DFT results

Al3La2Pt in No. 166, at a pressure of 0.5 GPa by DFT-r2SCAN → lowest optical phonon at the zone centre (negative if imaginary) 82.79 cm⁻¹
Cr4LiN5 in No. 12, (31-1) face by DFT-r2SCAN → surface energy 1.63 J/m²